Computed values

Task: estimate the DFT-r2SCAN result for SrEuCu2Sn4 [Amm2].
Answer: net moment 0.0 μB/atom

Task: estimate the r2SCAN+rVV10 result for cubic CoAl2O4 (100) with a B2 YAg (100) overlayer.
Answer: shortest distance across 2.09 Å and interface dipole -2.19 eV

Task: estimate the DFT-r2SCAN result for PdRuScSn [F-43m].
Answer: interband ε2 (3 eV) 12 and interband ε2 (5 eV) 10

Q: What does DFT-r2SCAN give for Cu2PtSc [Pmmn]?
A: The shear modulus is 43.6 GPa, the Young's modulus is 119 GPa, the Poisson ratio is 0.36, the density is 10.5 g/cm³, the hydrostatic bulk modulus is 141 GPa and the universal anisotropy index is 0.50.

Task: estimate the DFT-r2SCAN result for Al2Ga [Fddd].
Answer: states at the Fermi level per eV per atom of its element (Ga 4s) 0.11, states at the Fermi level per eV per atom of its element (Ga 4p) 0.24 and states at the Fermi level per eV per atom of its element (Al 3p) 0.22

Q: What does DFT-r2SCAN give for PdPt4Y [P-6m2]?
A: The mean Bader charge (Y) is 1.97 e, the mean Bader charge (Pd) is -0.23 e and the mean Bader charge (Pt) is -0.44 e.

Q: What does DFT-r2SCAN give for F6KNaPb2 [P21/c]?
A: The volume is 17 Å³/atom.

Task: estimate the DFT-r2SCAN result for InS2Sc [R3m].
Answer: volume 23 Å³/atom